We ran r2SCAN on Al<sub>6</sub>PtY (#123) and found that its real relative permittivity (n² − k²) at 633 nm is -0.22 and its imaginary part of the dielectric constant at a wavelength of 633 nm is 25. When AlSr<sub>2</sub>BaO<sub>4</sub>F (#140) is calculated with r2SCAN, the maximum phonon wavenumber is 797 1/cm, the highest longitudinal-optic mode frequency at the Brillouin zone centre is 796 1/cm, the average phonon frequency is 294 1/cm, the Θ<sub>D</sub> from the first moment of the phonon DOS is 565 K, the maximum phonon gap is 170 1/cm and the zero-point energy is 54.7 meV atom⁻¹. When Cs3CoI5 (Pnma) is calculated with r2SCAN+U+rVV10, the critical temperature for antiferromagnetic order is 3.0 K, the molecular-field ordering temperature is 5.0 K, the paramagnetic Curie temperature θ<sub>p</sub> is -5.0 K and the bandwidth of the spin-wave dispersion is 0.87 meV. We ran r2SCAN on CrCa<sub>3</sub>N<sub>3</sub> (#63) (calculated at 600 K) and found that its lattice thermal conductivity κ<sub>L</sub> in the a direction is 3.8 W/(m K), its κ<sub>ph</sub> ∥ b is 4.1 W/(m K) and its lattice part of the thermal conductivity along c is 4.8 W/(m K).